HoKS<sub>2</sub> (No. 166), holes | r2SCAN+SOC | Seebeck coefficient S at T = 300 K and doping concentration 1e+18 cm⁻³: 496 μV/K | Seebeck coefficient S at T = 300 K and doping concentration 1e+19 cm⁻³: 304 μV/K | Seebeck coefficient S at T = 300 K and doping concentration 1e+20 cm⁻³: 152 μV/K | Seebeck coefficient S at T = 300 K and doping concentration 1e+21 cm⁻³: 47 μV/K
Ni<sub>2</sub>Pd<sub>2</sub>Sb<sub>4</sub>Zr<sub>3</sub> (No. 6), holes | r2SCAN+SOC (remark: The undoped crystal's own electrons and holes change the coefficient by 10 μV/K or more up to 10²¹ per cm³ at 300 K, up to 10²¹ at 600 K and up to 10²¹ at 900 K, and the second set's often at heavier doping and lower temperature too. Those values, of which some even have their sign reversed, hang on the overlap, and on giving electrons and holes the same relaxation time. HSE06 gives these bands no gap) | Seebeck coefficient S at T = 300 K and doping concentration 1e+18 cm⁻³: -23 μV/K | Seebeck coefficient S at T = 300 K and doping concentration 1e+19 cm⁻³: -23 μV/K | Seebeck coefficient S at T = 300 K and doping concentration 1e+20 cm⁻³: -22 μV/K | Seebeck coefficient S at T = 300 K and doping concentration 1e+21 cm⁻³: 1 μV/K
cesium trivanadate (No. 11), conduction-band electrons | HSE06+SOC | Seebeck coefficient S at T = 300 K and doping concentration 1e+18 cm⁻³: -638 μV/K | Seebeck coefficient S at T = 300 K and doping concentration 1e+19 cm⁻³: -440 μV/K | Seebeck coefficient S at T = 300 K and doping concentration 1e+20 cm⁻³: -242 μV/K | Seebeck coefficient S at T = 300 K and doping concentration 1e+21 cm⁻³: -65 μV/K
ZnPd2PtO6 (Cmmm), electrons | r2SCAN+SOC (remark: The undoped crystal's own electrons and holes change the coefficient by 10 μV/K or more up to 10²⁰ per cm³ at 300 K, up to 10²¹ at 600 K and up to 10²¹ at 900 K, and the second set's often at heavier doping and lower temperature too. Those values, of which some even have their sign reversed, hang on the overlap, and on giving electrons and holes the same relaxation time. r2SCAN can close a real gap) | Seebeck coefficient S at T = 300 K and doping concentration 1e+18 cm⁻³: 76 μV/K | Seebeck coefficient S at T = 300 K and doping concentration 1e+19 cm⁻³: 67 μV/K | Seebeck coefficient S at T = 300 K and doping concentration 1e+20 cm⁻³: -33 μV/K | Seebeck coefficient S at T = 300 K and doping concentration 1e+21 cm⁻³: -89 μV/K
tetragonal CsPb2Cl5 (I4/mcm), holes | HSE06+SOC | Seebeck coefficient S at T = 300 K and doping concentration 1e+18 cm⁻³: 747 μV/K | Seebeck coefficient S at T = 300 K and doping concentration 1e+19 cm⁻³: 548 μV/K | Seebeck coefficient S at T = 300 K and doping concentration 1e+20 cm⁻³: 351 μV/K | Seebeck coefficient S at T = 300 K and doping concentration 1e+21 cm⁻³: 159 μV/K
AsO<sub>5</sub>Ta (No. 85), holes | HSE06+SOC | Seebeck coefficient S at T = 300 K and doping concentration 1e+18 cm⁻³: 784 μV/K | Seebeck coefficient S at T = 300 K and doping concentration 1e+19 cm⁻³: 585 μV/K | Seebeck coefficient S at T = 300 K and doping concentration 1e+20 cm⁻³: 387 μV/K | Seebeck coefficient S at T = 300 K and doping concentration 1e+21 cm⁻³: 192 μV/K
Cl<sub>4</sub>Cs<sub>6</sub>O (No. 167), conduction-band electrons | r2SCAN+SOC | Seebeck coefficient S at T = 300 K and doping concentration 1e+18 cm⁻³: -384 μV/K | Seebeck coefficient S at T = 300 K and doping concentration 1e+19 cm⁻³: -195 μV/K | Seebeck coefficient S at T = 300 K and doping concentration 1e+20 cm⁻³: -60 μV/K
potassium yttrium pentafluoride (No. 62), holes | HSE06+SOC (remark: The holes are so heavy that they may hop rather than move in bands, which the calculation assumes) | Seebeck coefficient S at T = 300 K and doping concentration 1e+18 cm⁻³: 786 μV/K | Seebeck coefficient S at T = 300 K and doping concentration 1e+19 cm⁻³: 588 μV/K | Seebeck coefficient S at T = 300 K and doping concentration 1e+20 cm⁻³: 389 μV/K | Seebeck coefficient S at T = 300 K and doping concentration 1e+21 cm⁻³: 188 μV/K
silver cyanate (No. 11), conduction-band electrons | r2SCAN+SOC | Seebeck coefficient S at T = 300 K and doping concentration 1e+18 cm⁻³: -581 μV/K | Seebeck coefficient S at T = 300 K and doping concentration 1e+19 cm⁻³: -384 μV/K | Seebeck coefficient S at T = 300 K and doping concentration 1e+20 cm⁻³: -199 μV/K | Seebeck coefficient S at T = 300 K and doping concentration 1e+21 cm⁻³: -73 μV/K
BGaO<sub>4</sub>Pb (No. 62), conduction-band electrons | r2SCAN+SOC | Seebeck coefficient S at T = 300 K and doping concentration 1e+18 cm⁻³: -630 μV/K | Seebeck coefficient S at T = 300 K and doping concentration 1e+19 cm⁻³: -432 μV/K | Seebeck coefficient S at T = 300 K and doping concentration 1e+20 cm⁻³: -238 μV/K | Seebeck coefficient S at T = 300 K and doping concentration 1e+21 cm⁻³: -72 μV/K
Ag<sub>4</sub>CdS<sub>7</sub>Si<sub>2</sub> (No. 9), holes | r2SCAN+SOC | Seebeck coefficient S at T = 300 K and doping concentration 1e+18 cm⁻³: 579 μV/K | Seebeck coefficient S at T = 300 K and doping concentration 1e+19 cm⁻³: 381 μV/K | Seebeck coefficient S at T = 300 K and doping concentration 1e+20 cm⁻³: 184 μV/K | Seebeck coefficient S at T = 300 K and doping concentration 1e+21 cm⁻³: 19 μV/K
CaGe<sub>2</sub>HfO<sub>7</sub> (No. 5), conduction-band electrons | r2SCAN+SOC | Seebeck coefficient S at T = 300 K and doping concentration 1e+18 cm⁻³: -394 μV/K | Seebeck coefficient S at T = 300 K and doping concentration 1e+19 cm⁻³: -204 μV/K | Seebeck coefficient S at T = 300 K and doping concentration 1e+20 cm⁻³: -64 μV/K
double perovskite Ba<sub>2</sub>CaO<sub>6</sub>Te, conduction-band electrons | HSE06+SOC | Seebeck coefficient S at T = 300 K and doping concentration 1e+18 cm⁻³: -390 μV/K | Seebeck coefficient S at T = 300 K and doping concentration 1e+19 cm⁻³: -201 μV/K | Seebeck coefficient S at T = 300 K and doping concentration 1e+20 cm⁻³: -63 μV/K
C<sub>11</sub>H<sub>8</sub>Cl<sub>2</sub>N<sub>2</sub>OZn (No. 15), conduction-band electrons | r2SCAN+SOC (remark: The electrons are so heavy that they may hop rather than move in bands, which the calculation assumes) | Seebeck coefficient S at T = 300 K and doping concentration 1e+18 cm⁻³: -660 μV/K | Seebeck coefficient S at T = 300 K and doping concentration 1e+19 cm⁻³: -461 μV/K | Seebeck coefficient S at T = 300 K and doping concentration 1e+20 cm⁻³: -265 μV/K
F<sub>3</sub>OSb (No. 2), holes | HSE06+SOC (remark: The holes are so heavy that they may hop rather than move in bands, which the calculation assumes) | Seebeck coefficient S at T = 300 K and doping concentration 1e+18 cm⁻³: 748 μV/K | Seebeck coefficient S at T = 300 K and doping concentration 1e+19 cm⁻³: 550 μV/K | Seebeck coefficient S at T = 300 K and doping concentration 1e+20 cm⁻³: 352 μV/K | Seebeck coefficient S at T = 300 K and doping concentration 1e+21 cm⁻³: 155 μV/K
LiNbO3-type MgTiO3 (R3c), holes | r2SCAN+SOC | Seebeck coefficient S at T = 300 K and doping concentration 1e+18 cm⁻³: 691 μV/K | Seebeck coefficient S at T = 300 K and doping concentration 1e+19 cm⁻³: 493 μV/K | Seebeck coefficient S at T = 300 K and doping concentration 1e+20 cm⁻³: 298 μV/K | Seebeck coefficient S at T = 300 K and doping concentration 1e+21 cm⁻³: 128 μV/K
PbSb<sub>2</sub>Te<sub>4</sub> (No. 166), holes | HSE06+SOC | Seebeck coefficient S at T = 300 K and doping concentration 1e+18 cm⁻³: 222 μV/K | Seebeck coefficient S at T = 300 K and doping concentration 1e+19 cm⁻³: 141 μV/K | Seebeck coefficient S at T = 300 K and doping concentration 1e+20 cm⁻³: 108 μV/K | Seebeck coefficient S at T = 300 K and doping concentration 1e+21 cm⁻³: 29 μV/K
As<sub>4</sub>BeMgSi<sub>2</sub> (No. 82), conduction-band electrons | HSE06+SOC | Seebeck coefficient S at T = 300 K and doping concentration 1e+18 cm⁻³: -382 μV/K | Seebeck coefficient S at T = 300 K and doping concentration 1e+19 cm⁻³: -199 μV/K | Seebeck coefficient S at T = 300 K and doping concentration 1e+20 cm⁻³: -104 μV/K | Seebeck coefficient S at T = 300 K and doping concentration 1e+21 cm⁻³: -41 μV/K
GeRuSe (Pmn21), holes | HSE06+SOC | Seebeck coefficient S at T = 300 K and doping concentration 1e+18 cm⁻³: 590 μV/K | Seebeck coefficient S at T = 300 K and doping concentration 1e+19 cm⁻³: 398 μV/K | Seebeck coefficient S at T = 300 K and doping concentration 1e+20 cm⁻³: 232 μV/K | Seebeck coefficient S at T = 300 K and doping concentration 1e+21 cm⁻³: 106 μV/K
Ag<sub>2</sub>MgSe<sub>4</sub>Sn (No. 121), holes | HSE06+SOC | Seebeck coefficient S at T = 300 K and doping concentration 1e+18 cm⁻³: 471 μV/K | Seebeck coefficient S at T = 300 K and doping concentration 1e+19 cm⁻³: 287 μV/K | Seebeck coefficient S at T = 300 K and doping concentration 1e+20 cm⁻³: 148 μV/K | Seebeck coefficient S at T = 300 K and doping concentration 1e+21 cm⁻³: 61 μV/K
Pt9Cu3B5 (P-62m), holes | r2SCAN+SOC (remark: The undoped crystal's own electrons and holes change the coefficient by 10 μV/K or more up to 10²¹ per cm³ at 300 K, up to 10²¹ at 600 K and up to 10²¹ at 900 K, and the second set's often at heavier doping and lower temperature too. Those values, of which some even have their sign reversed, hang on the overlap, and on giving electrons and holes the same relaxation time. r2SCAN can close a real gap. HSE06 gives these bands no gap) | Seebeck coefficient S at T = 300 K and doping concentration 1e+18 cm⁻³: -12 μV/K | Seebeck coefficient S at T = 300 K and doping concentration 1e+19 cm⁻³: -12 μV/K | Seebeck coefficient S at T = 300 K and doping concentration 1e+20 cm⁻³: -11 μV/K | Seebeck coefficient S at T = 300 K and doping concentration 1e+21 cm⁻³: -10 μV/K
palladium(II) bromide (No. 15), holes | HSE06+SOC | Seebeck coefficient S at T = 300 K and doping concentration 1e+18 cm⁻³: 561 μV/K | Seebeck coefficient S at T = 300 K and doping concentration 1e+19 cm⁻³: 364 μV/K | Seebeck coefficient S at T = 300 K and doping concentration 1e+20 cm⁻³: 175 μV/K | Seebeck coefficient S at T = 300 K and doping concentration 1e+21 cm⁻³: 55 μV/K
B<sub>4</sub>Ba<sub>5</sub>F<sub>2</sub>O<sub>12</sub>Zn<sub>2</sub> (No. 15), holes | HSE06+SOC (remark: The holes are so heavy that they may hop rather than move in bands, which the calculation assumes) | Seebeck coefficient S at T = 300 K and doping concentration 1e+18 cm⁻³: 704 μV/K | Seebeck coefficient S at T = 300 K and doping concentration 1e+19 cm⁻³: 506 μV/K | Seebeck coefficient S at T = 300 K and doping concentration 1e+20 cm⁻³: 307 μV/K | Seebeck coefficient S at T = 300 K and doping concentration 1e+21 cm⁻³: 101 μV/K
AlCaF<sub>6</sub>In (No. 149), conduction-band electrons | r2SCAN+SOC | Seebeck coefficient S at T = 300 K and doping concentration 1e+18 cm⁻³: -589 μV/K | Seebeck coefficient S at T = 300 K and doping concentration 1e+19 cm⁻³: -391 μV/K | Seebeck coefficient S at T = 300 K and doping concentration 1e+20 cm⁻³: -202 μV/K | Seebeck coefficient S at T = 300 K and doping concentration 1e+21 cm⁻³: -61 μV/K
CuCo4GaS8 (F-43m), holes | HSE06+SOC | Seebeck coefficient S at T = 300 K and doping concentration 1e+18 cm⁻³: 618 μV/K | Seebeck coefficient S at T = 300 K and doping concentration 1e+19 cm⁻³: 421 μV/K | Seebeck coefficient S at T = 300 K and doping concentration 1e+20 cm⁻³: 231 μV/K | Seebeck coefficient S at T = 300 K and doping concentration 1e+21 cm⁻³: 89 μV/K
Bi<sub>2</sub>O<sub>2</sub>Sr<sub>5</sub> (No. 123), holes | r2SCAN+SOC (remark: The undoped crystal's own electrons and holes change the coefficient by 10 μV/K or more up to 10¹⁸ per cm³ at 600 K and up to 10¹⁹ at 900 K, and the second set's often at heavier doping and lower temperature too. Those values hang on the gap, and on giving electrons and holes the same relaxation time. r2SCAN usually makes a gap too narrow. HSE06 gives these bands a gap of 0.63 eV) | Seebeck coefficient S at T = 300 K and doping concentration 1e+18 cm⁻³: 295 μV/K | Seebeck coefficient S at T = 300 K and doping concentration 1e+19 cm⁻³: 130 μV/K | Seebeck coefficient S at T = 300 K and doping concentration 1e+20 cm⁻³: 61 μV/K
Bi<sub>2</sub>Ge<sub>3</sub>Se<sub>6</sub> (No. 160), conduction-band electrons | HSE06+SOC | Seebeck coefficient S at T = 300 K and doping concentration 1e+18 cm⁻³: -3 μV/K | Seebeck coefficient S at T = 300 K and doping concentration 1e+20 cm⁻³: -4 μV/K
sodium cuprate(III) (No. 12), holes | r2SCAN+SOC (remark: The undoped crystal's own electrons and holes change the coefficient by 10 μV/K or more up to 10¹⁸ per cm³ at 600 K and up to 10¹⁹ at 900 K, and the second set's often at heavier doping and lower temperature too. Those values, of which some even have their sign reversed, hang on the gap, and on giving electrons and holes the same relaxation time. r2SCAN usually makes a gap too narrow. HSE06 gives these bands a gap of 2.52 eV) | Seebeck coefficient S at T = 300 K and doping concentration 1e+18 cm⁻³: 783 μV/K | Seebeck coefficient S at T = 300 K and doping concentration 1e+19 cm⁻³: 585 μV/K | Seebeck coefficient S at T = 300 K and doping concentration 1e+20 cm⁻³: 391 μV/K | Seebeck coefficient S at T = 300 K and doping concentration 1e+21 cm⁻³: 214 μV/K
P<sub>2</sub>SrZn<sub>2</sub> (No. 164), conduction-band electrons | HSE06+SOC | Seebeck coefficient S at T = 300 K and doping concentration 1e+18 cm⁻³: -520 μV/K | Seebeck coefficient S at T = 300 K and doping concentration 1e+19 cm⁻³: -323 μV/K | Seebeck coefficient S at T = 300 K and doping concentration 1e+20 cm⁻³: -145 μV/K | Seebeck coefficient S at T = 300 K and doping concentration 1e+21 cm⁻³: -45 μV/K
ordered Ga<sub>0.75</sub>Al<sub>0.25</sub>P (No. 121), holes | r2SCAN+SOC | Seebeck coefficient S at T = 300 K and doping concentration 1e+18 cm⁻³: 535 μV/K | Seebeck coefficient S at T = 300 K and doping concentration 1e+19 cm⁻³: 340 μV/K | Seebeck coefficient S at T = 300 K and doping concentration 1e+20 cm⁻³: 167 μV/K | Seebeck coefficient S at T = 300 K and doping concentration 1e+21 cm⁻³: 46 μV/K
ordered Hg<sub>0.5</sub>Cd<sub>0.5</sub>S (No. 156), conduction-band electrons | HSE06+SOC | Seebeck coefficient S at T = 300 K and doping concentration 1e+18 cm⁻³: -221 μV/K | Seebeck coefficient S at T = 300 K and doping concentration 1e+19 cm⁻³: -76 μV/K | Seebeck coefficient S at T = 300 K and doping concentration 1e+20 cm⁻³: -22 μV/K
potassium stannate trihydrate (No. 148), holes | r2SCAN+SOC (remark: The holes are so heavy that they may hop rather than move in bands, which the calculation assumes) | Seebeck coefficient S at T = 300 K and doping concentration 1e+18 cm⁻³: 792 μV/K | Seebeck coefficient S at T = 300 K and doping concentration 1e+19 cm⁻³: 594 μV/K | Seebeck coefficient S at T = 300 K and doping concentration 1e+20 cm⁻³: 396 μV/K | Seebeck coefficient S at T = 300 K and doping concentration 1e+21 cm⁻³: 201 μV/K